Computed values

Crystal & Space group & Method & Result \\
\hline
HfNiBe4 & P-6m2, #187 & r²SCAN & unit-cell volume (6 atoms) 63.96 Å³ \\
LiIS3 & P63 & SevenNet-0 (machine-learned potential) & unit-cell volume (Z = 2) 451.3 Å³; volume per atom 45.13 Å³ \\
SiGe2N4 & Imma, #74 & MACE-MPA-0 (machine-learned potential) & unit-cell volume 267.0 Å³; number of formula units Z 4 \\
Cd3AsBr2Cl & Pm & GGA-PBEsol & unit-cell volume 236.1 Å³; number of formula units Z 1; volume per atom 33.72 Å³ \\
N2Te3O & Cc, #9 & rev-vdW-DF2 & unit-cell volume (Z = 4) 478.7 Å³ \\
Co4AlB & I422, #97 & r²SCAN & unit-cell volume 122.8 Å³; number of atoms in the cell 12; volume per atom 10.23 Å³ \\
TaNbN & P4/nmm & MACE-MPA-0 (machine-learned potential) & unit-cell volume (Z = 2) 78.96 Å³ \\
Be2Zn3Se5 & R3m & r²SCAN & unit-cell volume (hexagonal axes) 616.1 Å³; number of atoms in the cell 30 \\
Ta3In & P4/mmm & PET-OMat-S (machine-learned potential) & unit-cell volume 76.17 Å³; number of atoms in the cell 4 \\
hexagonal LaCl3 & - & HSE & unit-cell volume 215.4 Å³; number of formula units Z 2; volume per atom 26.93 Å³ \\
K2VMo5S6 & Pm & r2SCAN+rVV10 & unit-cell volume (Z = 1) 286.2 Å³ \\
CsYHgTe3 & Cmcm, #63 & r2SCAN+rVV10 & unit-cell volume 879.1 Å³; number of atoms in the cell 24 \\
GaAlAs2 & Cm, #8 & GGA-PBEsol & unit-cell volume 551.8 Å³; number of atoms in the cell 24 \\
CoRh3Fe2Ga2 & Fmmm, #69 & r²SCAN & unit-cell volume 418.6 Å³; number of atoms in the cell 32 \\
W3Co & Pm-3n, #223 & r²SCAN & unit-cell volume (Z = 2) 117.8 Å³ \\
CsY(CO3)2 & C2/c, #15 & r²SCAN & unit-cell volume 569.6 Å³; number of formula units Z 4 \\
BaWO3 & Pm-3m, #221 & LAK & unit-cell volume 68.14 Å³; number of formula units Z 1; volume per atom 13.63 Å³ \\
ZrSi5Ge5C & Cm, #8 & GGA-PBEsol & unit-cell volume 475.9 Å³; number of formula units Z 2; volume per atom 19.83 Å³ \\
hexagonal ZnS & - & GGA-PBE & unit-cell volume 80.58 Å³; number of formula units Z 2 \\
FeLa2BiO6 & R-3, #148 & MACE-MPA-0 (machine-learned potential) & unit-cell volume (hexagonal axes, 30 atoms) 445.6 Å³ \\
La2PbHfO6 & R3, #146 & HSE & unit-cell volume (hexagonal axes) 486.6 Å³; number of atoms in the cell 30 \\
SrEuNb4O12 & Amm2 & r²SCAN & unit-cell volume (36 atoms) 491.4 Å³; volume per atom 13.65 Å³ \\
CuInCl4 & I-4, #82 & GGA-PBEsol & unit-cell volume 326.0 Å³; number of formula units Z 2 \\
K3Mn2CoP3 & Pmmn, #59 & r²SCAN & unit-cell volume 394.7 Å³; number of formula units Z 2 \\